Calculated properties

According to r²SCAN+rVV10, Cs2Rb3KCl6 (space group C2/m) has a distance between the nearest potassium and chlorine atoms of 3.23 Å, a distance between the nearest rubidium and chlorine atoms of 3.23 Å and a distance between the nearest cesium and chlorine atoms of 3.38 Å.
At the r²SCAN+rVV10 level, C14H20O3 (space group P-1) shows a distance between the nearest carbon and hydrogen atoms of 1.08 Å, a distance between the nearest carbon and oxygen atoms of 1.21 Å and a closest C–C contact distance of 1.33 Å.
At the r²SCAN level, Au7InAl2 (space group I4/mmm) shows a distance between the nearest gold and aluminum atoms of 2.59 Å, a closest Au–Au contact distance of 2.89 Å and a distance between the nearest gold and indium atoms of 2.94 Å.
According to r²SCAN, NiPd2Te2 (space group Ibam) has a distance between the nearest nickel and tellurium atoms of 2.52 Å and a distance between the nearest palladium and tellurium atoms of 2.65 Å.
At the r²SCAN level, Ca13Pt2 (space group P-1) shows a distance between the nearest calcium and platinum atoms of 2.80 Å and a closest Ca–Ca contact distance of 3.95 Å.
According to r²SCAN, MnCoNiSi (space group F-43m) has a distance between the nearest cobalt and silicon atoms of 2.46 Å, a distance between the nearest manganese and cobalt atoms of 2.46 Å and a distance between the nearest nickel and silicon atoms of 2.46 Å.
At the r²SCAN+rVV10 level, SrCuMnTe3 (space group P21/m) shows a closest Cu–Cu contact distance of 2.62 Å, a distance between the nearest copper and tellurium atoms of 2.62 Å, a distance between the nearest manganese and tellurium atoms of 2.79 Å and a distance between the nearest strontium and tellurium atoms of 3.31 Å.
At the r²SCAN+U level, NaScPuCl6 (space group P-31c) shows a distance between the nearest scandium and chlorine atoms of 2.52 Å, a distance between the nearest plutonium and chlorine atoms of 2.83 Å and a distance between the nearest sodium and chlorine atoms of 2.86 Å.
According to r²SCAN, Ba3PdAl10O20 (space group C2/m) has a distance between the nearest aluminum and oxygen atoms of 1.73 Å, a distance between the nearest palladium and oxygen atoms of 1.97 Å and a distance between the nearest barium and oxygen atoms of 2.54 Å.
At the r²SCAN level, Sr2AgAu2 (space group Immm) shows a closest Au–Au contact distance of 2.90 Å, a distance between the nearest silver and gold atoms of 2.92 Å and a distance between the nearest strontium and gold atoms of 3.21 Å.
At the r²SCAN+rVV10 level, C17H18N2O2 (space group P-1) shows a distance between the nearest hydrogen and nitrogen atoms of 1.04 Å, a distance between the nearest carbon and hydrogen atoms of 1.08 Å, a distance between the nearest carbon and oxygen atoms of 1.24 Å, a distance between the nearest carbon and nitrogen atoms of 1.29 Å and a closest C–C contact distance of 1.38 Å.
At the r²SCAN+rVV10 level, artroeite (PbAl(OH)2F3) shows a distance between the nearest oxygen and hydrogen atoms of 0.98 Å, a distance between the nearest hydrogen and fluorine atoms of 1.67 Å, a distance between the nearest aluminum and fluorine atoms of 1.80 Å and a distance between the nearest lead and oxygen atoms of 2.41 Å.
At the r²SCAN level, Ba2Ca2Mg15 (space group R-3m) shows a closest Mg–Mg contact distance of 3.09 Å, a closest Ca–Ca contact distance of 3.25 Å and a distance between the nearest barium and calcium atoms of 3.75 Å.
According to r²SCAN, Rb(NH3)2F (space group C2/c) has a distance between the nearest nitrogen and hydrogen atoms of 1.02 Å, a distance between the nearest hydrogen and fluorine atoms of 1.85 Å and a distance between the nearest rubidium and fluorine atoms of 3.07 Å.
At the r²SCAN+rVV10 level, CdSn3I6Br2 (space group C2/m) shows a distance between the nearest cadmium and iodine atoms of 2.98 Å and a distance between the nearest tin and bromine atoms of 2.98 Å.
At the r²SCAN level, LaRhAu (space group P21/c) shows a distance between the nearest lanthanum and rhodium atoms of 2.64 Å and a distance between the nearest rhodium and gold atoms of 2.76 Å.